At the PBE+D3(BJ) level, In5PAs2Sb2 [R3m] shows a cell volume V (hexagonal axes, 30 atoms) of 922.7 Å³.

At the r2SCAN+rVV10 level, Ba2 H6 Mg1 [R-3m, #166] shows a cell volume V (hexagonal axes, 54 atoms) of 762.5 Å³.

According to DFT-PBEsol, Cd4TeSe3 [P-43m] has a cell volume V (8 atoms) of 237.5 Å³ and a volume per atom of 29.68 Å³.

According to DFT (r2SCAN), Lu16 N1 O55 P1 Zr15 [Pm, #6] has a cell volume V of 1367 Å³, a number of formula units Z of 1 and a volume per atom of 15.53 Å³.

According to DFT (r2SCAN), Li1 Lu1 O2 [C2/c, #15] has a cell volume V of 377.6 Å³ and a number of formula units Z of 8.

According to DFT (r2SCAN), Sr2ZrTiN4 [P4mm] has a cell volume V of 126.2 Å³ and a number of atoms in the cell of 8.

According to DFT (r2SCAN), Ca1 Rh2 Y1 [Fm-3m, #225] has a cell volume V of 313.6 Å³, a number of atoms in the cell of 16 and a volume per atom of 19.60 Å³.

According to DFT (r2SCAN), As4 Mg1 Ni6 [P-6m2, #187] has a cell volume V (Z = 1) of 146.5 Å³ and a volume per atom of 13.32 Å³.

According to PET-OMat-S (machine-learned potential), Cu2 Mn1 S1 Se3 Si1 [Cm, #8] has a cell volume V (16 atoms) of 337.6 Å³.

At the DFT-PBEsol level, Cd1 Se2 Zn1 [Pmn21, #31] shows a cell volume V (8 atoms) of 203.5 Å³.

At the DFT (r2SCAN) level, Ni1 Rh3 [Pmmn, #59] shows a cell volume V of 105.4 Å³ and a number of formula units Z of 2.

According to hybrid DFT (HSE06), Ac1 Bi1 K2 S4 [P2/m, #10] has a cell volume V of 233.9 Å³ and a number of atoms in the cell of 8.

According to PET-MAD-S 1.6 (machine-learned potential), Al4 Ga2 La1 Pd1 [P4/mmm, #123] has a cell volume V (Z = 1) of 150.4 Å³ and a volume per atom of 18.81 Å³.

At the DFT (r2SCAN) level, Ga1 Pt1 Sr2 [Amm2, #38] shows a cell volume V (8 atoms) of 231.9 Å³.

According to DFT (r2SCAN), Ge3 Te4 [Cmmm, #65] has a cell volume V (14 atoms) of 391.3 Å³.

At the r2SCAN+U+rVV10 level, TlMnBr2F [P4/mmm] shows a cell volume V (Z = 1) of 120.2 Å³ and a volume per atom of 24.05 Å³.

According to DFT (r2SCAN), O6 Rh3 Sr1 [Cmcm, #63] has a cell volume V (40 atoms) of 552.8 Å³ and a volume per atom of 13.82 Å³.

According to DFT (r2SCAN), Rb3 Se4 V1 [I-43m, #217] has a cell volume V of 561.1 Å³, a number of atoms in the cell of 16 and a volume per atom of 35.07 Å³.

At the PET-OMAD-S (machine-learned potential) level, Ca1 Cu2 Ge2 Y1 [P-3m1, #164] shows a cell volume V (6 atoms) of 114.3 Å³ and a volume per atom of 19.06 Å³.

According to DFT (r2SCAN), kilchoanite (tricalcium disilicate) has a cell volume V of 1278 Å³ and a number of atoms in the cell of 96.

According to DFT (r2SCAN), Cr1 Rb1 Se4 Sn1 [P1, #1] has a cell volume V (Z = 1) of 207.1 Å³.

At the DFT (r2SCAN) level, As2 Na1 O8 Pa1 [I-4, #82] shows a cell volume V of 279.8 Å³ and a number of atoms in the cell of 24.

At the PET-OMat-S (machine-learned potential) level, Hf3 P2 [Pnma, #62] shows a cell volume V (Z = 4) of 360.8 Å³ and a volume per atom of 18.04 Å³.

At the r2SCAN+rVV10 level, SrCaS2 [P4/nmm] shows a cell volume V of 201.0 Å³ and a number of formula units Z of 2.

According to r2SCAN+rVV10, Cr1 Cs2 S4 Ti1 [Fddd, #70] has a cell volume V (Z = 8) of 1968 Å³.

At the DFT (r2SCAN) level, BeInGaSnAs4 [I-4] shows a cell volume V of 381.4 Å³, a number of formula units Z of 2 and a volume per atom of 23.84 Å³.

According to r2SCAN+rVV10, Ga2 Ge1 Te4 [R-3m, #166] has a cell volume V (hexagonal axes, 21 atoms) of 568.0 Å³.

According to PET-OMat-S (machine-learned potential), Co1 Ir2 Pt1 Si5 [P3m1, #156] has a cell volume V of 136.3 Å³ and a number of atoms in the cell of 9.

At the PET-OMAD-S (machine-learned potential) level, C1 Ge3 Si3 Sn1 [Cm, #8] shows a cell volume V of 308.1 Å³ and a number of atoms in the cell of 16.

According to DFT-PBE, MnFePdNiPt4 [Amm2] has a cell volume V of 230.9 Å³, a number of atoms in the cell of 16 and a volume per atom of 14.43 Å³.

At the DFT-PBEsol level, Li2 Pt1 Sb1 [F-43m, #216] shows a cell volume V (Z = 4) of 247.3 Å³ and a volume per atom of 15.45 Å³.

According to DFT (r2SCAN), Al5 As2 P3 [R3m, #160] has a cell volume V (hexagonal axes) of 643.7 Å³ and a number of formula units Z of 3.